optB88-vdW predicts that ordered Rb₀.₅Na₀.₅BeP (space group #99) has a volume of the conventional unit cell of 117.8 Å³, a number of atoms in the cell of 6 and a volume per atom of 19.63 Å³. EAM (force field) gives TaWMo (space group P3m1) a conventional cell volume of 49.31 Å³ and a number of atoms in the cell of 3. PBE+D3(BJ) predicts that HfSnS₄ (space group #10) has a unit-cell volume (Z = 1) of 133.2 Å³. r²SCAN predicts that Si₅GeP₈ (space group #6) has a volume of the conventional unit cell of 287.0 Å³ and a number of formula units Z of 1. r²SCAN predicts that PtHg₄ (space group #229) has a volume of the conventional unit cell (Z = 2) of 250.5 Å³. r²SCAN gives Sc3Co3RuPd2In3 (space group Imm2) a volume of the conventional unit cell (Z = 2) of 391.2 Å³. r²SCAN gives ScNiSi3 (space group Cmmm) a cell volume (20 atoms) of 301.6 Å³. HSE06 predicts that ordered HgTa₀.₅Nb₀.₅O₃ (space group #1) has a unit cell volume (10 atoms) of 181.4 Å³. MACE-MPA-0 (machine-learned potential) gives ordered FeCoPd₂As₁.₅P₀.₅ (space group #42) a conventional cell volume (48 atoms) of 655.3 Å³. r2SCAN+rVV10 gives YTe₅ (space group #129) a unit-cell volume (12 atoms) of 374.6 Å³. MS1 predicts that ordered MgHf₀.₅Zr₀.₅N₂ (space group #10) has a volume of the conventional unit cell (8 atoms) of 90.36 Å³. PBEsol predicts that AuBO₂ (space group #122) has a cell volume of 150.2 Å³ and a number of formula units Z of 4. AM05 predicts that hexagonal Pd₂Ge (space group #189) has a cell volume (Z = 3) of 131.5 Å³. Stillinger-Weber (force field) gives Cd₆S₃TeSe₂ (space group #157) a unit-cell volume (Z = 1) of 326.1 Å³ and a volume per atom of 27.17 Å³. r2SCAN0 predicts that Ba4HfO6 (space group R-3c) has a unit cell volume (hexagonal axes, Z = 6) of 1194 Å³. PBEsol gives Li2ZnBr3Cl (space group Cm) a unit cell volume (Z = 2) of 358.5 Å³. PBEsol gives Ta3RuV2N6 (space group P-6) a unit cell volume (12 atoms) of 124.5 Å³. r²SCAN predicts that Na2SeO4 (space group Fddd) has a conventional cell volume of 771.1 Å³ and a number of atoms in the cell of 56. r²SCAN predicts that Zn₄SiGeSe₈ (space group #82) has a unit-cell volume of 659.9 Å³ and a number of formula units Z of 2. AM05 predicts that Nb3Ru (space group Pm-3n) has a cell volume (Z = 2) of 132.2 Å³. PBEsol predicts that Ag₂MgGeTe₄ (space group #40) has a unit cell volume of 994.4 Å³ and a number of atoms in the cell of 32. PBEsol gives cubic perovskite BaNbO3 (space group Pm-3m) a volume of the unit cell of 67.48 Å³, a number of formula units Z of 1 and a volume per atom of 13.50 Å³. r2SCAN+rVV10 predicts that NiSnSb2S6 (space group P21/c) has a volume of the unit cell of 868.0 Å³ and a number of atoms in the cell of 40. r²SCAN predicts that Sn₂BiSbSe₂S₃ (space group #8) has a volume of the unit cell of 500.8 Å³ and a number of formula units Z of 2. PBE predicts that HfSn(PO4)2 (space group C2) has a unit cell volume of 394.6 Å³, a number of atoms in the cell of 24 and a volume per atom of 16.44 Å³. r²SCAN gives ZrNbC₂ (space group #166) a cell volume V (hexagonal axes) of 145.0 Å³ and a number of atoms in the cell of 12. r²SCAN gives CoCu₂In₂ (space group #156) (remark: doubtful) a unit cell volume (5 atoms) of 82.02 Å³ and a volume per atom of 16.40 Å³. r²SCAN predicts that Hf₂NbC₃ (space group #164) has a volume of the unit cell of 72.24 Å³, a number of atoms in the cell of 6 and a volume per atom of 12.04 Å³. PBEsol gives TlIn (space group #166) a unit cell volume (hexagonal axes) of 160.1 Å³ and a number of atoms in the cell of 6. PBE gives Fe6Ge2P (space group P-62m) a volume of the unit cell of 108.5 Å³ and a number of atoms in the cell of 9. r2SCAN+U+rVV10 predicts that LiFe₂I₆ (space group #15) has a conventional cell volume of 1380 Å³, a number of atoms in the cell of 36 and a volume per atom of 38.32 Å³. PBEsol gives MgNb2O6 (space group C2) a unit cell volume (18 atoms) of 223.6 Å³ and a volume per atom of 12.42 Å³.